Computed values

Within r2SCAN with HSE06 band edges, a Mg-on-Ge antisite defect in CaIrO3-type MgGeO3 (remark: further charges may be stable) is found to have a trap level Et − Ev (2-/-) of 1.84 eV and a trap depth Ec − Et (2-/-) of 2.89 eV.

O-site N in melt-quenched amorphous O66.67Zr16.67Si16.67 (mean of the individual site values) was studied in DFT-HSE06 (remark: this method failed its lab check; a learned potential made the glass), where its trap level Et − Ev (0/+) equals 1.99 eV, its trap depth Ec − Et (0/+) equals 3.58 eV, its trap level Et − Ev (-/0) equals 2.19 eV, its trap depth Ec − Et (-/0) equals 3.38 eV, its trap level Et − Ev (-/+) equals 2.09 eV and its trap depth Ec − Et (-/+) equals 3.48 eV.

Within DD-RSH-CAM, a Mg-site vacancy in tilasite (CaMgAsO4F) is found to have a trap level Et − Ev (2+/3+) of 1.94 eV, a trap depth Ec − Et (2+/3+) of 6.90 eV, a trap level Et − Ev (2-/2+) of 3.42 eV and a trap depth Ec − Et (2-/2+) of 5.41 eV.

N-site S in hexagonal Sr3CoC3N3 in P6_3/m, no. 176 was studied in r2SCAN with HSE06 band edges (remark: further charges may be stable), where its trap level Et − Ev (-/+) equals 0.58 eV, its trap depth Ec − Et (-/+) equals 1.10 eV, its trap level Et − Ev (2-/-) equals 1.15 eV and its trap depth Ec − Et (2-/-) equals 0.54 eV.

Within DFT-HSE06, Pd on a lattice site next to a H interstitial defect in diamond cubic Si is found to have a trap level Et − Ev (0/+) of 0.45 eV, a trap depth Ec − Et (0/+) of 0.70 eV, a trap level Et − Ev (-/0) of 0.80 eV and a trap depth Ec − Et (-/0) of 0.34 eV.

An O-site vacancy in tetragonal BeH4P2O4 in P4_12_12, no. 92 (Wyckoff 8b, (x, y, z) = (0.06, 0.71, 0.97)) was studied in DD-RSH-CAM, where its trap level Et − Ev (0/2+) equals 4.49 eV and its trap depth Ec − Et (0/2+) equals 5.78 eV.

Within r2SCAN with HSE06 band edges, a vanadium-on-Zn antisite defect in brannerite-type V2ZnO6 is found to have a trap level Et − Ev (2+/3+) of 1.70 eV, a trap depth Ec − Et (2+/3+) of 2.12 eV, a trap level Et − Ev (+/2+) of 1.97 eV, a trap depth Ec − Et (+/2+) of 1.84 eV, a trap level Et − Ev (0/+) of 2.83 eV and a trap depth Ec − Et (0/+) of 0.99 eV.

Within r2SCAN with HSE06 band edges, Ca-site La in orthorhombic AlCa3P3 in Pnma, no. 62 (4c (0.07, 0.25, 0.1)) is found to have a trap level Et − Ev (0/+) of 1.54 eV and a trap depth Ec − Et (0/+) of 0.02 eV.

Within DFT-HSE06, Zr-site Nb in cubic ZrMg6O8 in Fm-3m, no. 225 (remark: The perfect crystal gains by a distortion that a defect or a carrier set off in another calculation, so it is probably unstable at 0 K, and these numbers are for the undistorted form) is found to have a trap level Et − Ev (0/+) of 4.10 eV, a trap depth Ec − Et (0/+) of 2.11 eV, a trap level Et − Ev (-/0) of 5.29 eV, a trap depth Ec − Et (-/0) of 0.93 eV, a trap level Et − Ev (2-/-) of 6.19 eV and a trap depth Ec − Et (2-/-) of 0.03 eV.

A S-on-Cd antisite defect in cubic BeCd3S4 in P-43m, no. 215 was studied in r2SCAN with HSE06 band edges (remark: further charges may be stable), where its trap level Et − Ev (+/2+) equals 0.45 eV, its trap depth Ec − Et (+/2+) equals 2.30 eV, its trap level Et − Ev (0/+) equals 0.83 eV, its trap depth Ec − Et (0/+) equals 1.92 eV, its trap level Et − Ev (2-/0) equals 1.96 eV and its trap depth Ec − Et (2-/0) equals 0.79 eV.

A W interstitial defect in ceria (CeO2) in Fm-3m, no. 225 was studied in DFT-HSE06, where its trap level Et − Ev (2+/3+) equals 2.18 eV and its trap depth Ec − Et (2+/3+) equals 1.33 eV.

Zr-site Sc in melt-quenched amorphous O66.67Zr33.33 (mean of the individual site values) was studied in DFT-r2SCAN (remark: the same calculation in HSE06 failed its lab check; a learned potential made the glass), where its trap level Et − Ev (-/0) equals 0.36 eV.

Within r2SCAN+rVV10 with HSE06 band edges, Se vacancy in WMoSe4 in P-6m2 (site 2i at 2/3 1/3 0.37) is found to have a trap level Et − Ev (-/0) of 0.88 eV and a trap depth Ec − Et (-/0) of 0.54 eV.

A W-site vacancy in orthorhombic WZn3N4 in Pmn2_1, no. 31 was studied in DFT-HSE06 (remark: further charges may be stable), where its trap level Et − Ev (2-/-) equals 3.24 eV and its trap depth Ec − Et (2-/-) equals 0.60 eV.

Within DFT-HSE06, Si vacancy in YSiSe3 in P21/c (remark: further charges may be stable) is found to have a trap level Et − Ev (0/+) of 0.36 eV, a trap depth Ec − Et (0/+) of 2.36 eV, a trap level Et − Ev (2-/0) of 1.18 eV, a trap depth Ec − Et (2-/0) of 1.54 eV, a trap level Et − Ev (4-/2-) of 2.41 eV and a trap depth Ec − Et (4-/2-) of 0.31 eV.

Within DFT-HSE06, Ti on Ta's site in Li8TaNb7O24 in R3 (remark: further charges may be stable) is found to have a trap level Et − Ev (2+/3+) of 1.25 eV, a trap depth Ec − Et (2+/3+) of 3.88 eV, a trap level Et − Ev (-/2+) of 1.36 eV and a trap depth Ec − Et (-/2+) of 3.77 eV.